First-principles data

r2SCAN+rVV10 run on W2Ga5 (P4/mbm) finished: total magnetic moment per atom = 0.0 μ_B/atom
DFT-r2SCAN run on A15 Zr3Au(211), outermost layer Zr, subsurface ZrAu finished: electron work function = 3.6 eV
DFT-r2SCAN run on ordered Hf2In0.5Al0.5C (P-6m2) finished: Al quadrupolar coupling constant CQ (absolute value) = 18.5 MHz, highest Al NQR frequency = 5.56 MHz, principal EFG component Vzz at the C site = 0.29 ×10²¹ V/m², ηQ(C) = 0.00
DFT-r2SCAN run on AgAu4 (C2/m) finished: bulk modulus B = 143 GPa
DFT-r2SCAN run on Cu3WO6 (Pa-3) finished: total magnetic moment per atom = 0.0 μ_B/atom
DFT-r2SCAN run on Ho2Cu2In (P4/mbm) finished: modulus of elasticity in shear = 35.4 GPa, Young's modulus E = 92.6 GPa, Poisson's ratio = 0.31, density = 9.27 g/cm3, K = 80.8 GPa, elastic anisotropy (universal index) = 0.32
DFT-r2SCAN run on MgAuAl (Pnma) finished: principal EFG component Vzz at the Mg site = 0.82 ×10²¹ V/m², ηQ(Mg) = 0.15, Mg quadrupolar coupling constant CQ (absolute value) = 3.96 MHz, highest Mg NQR frequency = 1.18 MHz, principal EFG component Vzz at the Al site = -1.08 ×10²¹ V/m², ηQ(Al) = 0.33
DFT-r2SCAN run on CoPd (R-3m) finished: mean imaginary part of the interband dielectric function from 800 to 2500 nm = 38
r2SCAN+rVV10 run on TmOI (P4/nmm), temperature: 300 K finished: median heat-carrier speed in the most thermally conductive direction = 1.9 km/s, median relaxation time τ of the heat carriers in the direction of maximum thermal conductivity = 6.1 ps
DFT-r2SCAN run on Ba2AgAu4In3 (P-4m2) finished: density = 9.65 g/cm3
DFT-r2SCAN run on 2H-Si(10-12) finished: surface formation energy = 1.7 J/m²; vs lab value: Si (Fd-3m): surface energy 1.24 J/m² (single crystal, solid-vapour)
PBEsol, at the ground state's structure run on Ba3Y2F12 (P4/mbm) finished: predicted Ce³⁺ 5d level position below the host CBM = 1.03 eV
DFT-r2SCAN run on Ti4C3O (R-3m) finished: SC gap = 1.0 meV, relative width of the superconducting gap distribution = 55 %, superconducting London penetration depth = 66 nm, ξ = 50 nm, Sommerfeld constant γ including the electron-phonon factor (1 + λ) = 11 mJ/(K² mol of formula units), D(EF) including both spins = 0.36 per eV per atom
r2SCAN+rVV10 run on Cs3AgSn2Cl9 (P-3m1) finished: dip position in the reflection spectrum = 540 nm, reflectance at the dip minimum = 7 %
DFT-PBEsol run on ordered BaCaSi0.5Ge0.5Se4 (Pm) finished: lowest optical phonon frequency at Γ (imaginary shown as negative) = -51.04 cm-1, mean electronic dielectric constant ε∞ = 6.364, direction-averaged n(0) = 2.523
HSE06+D3 run on C7H3F2N (P21/m), at 3 GPa finished: computed VBM–CBM gap = 4.2 eV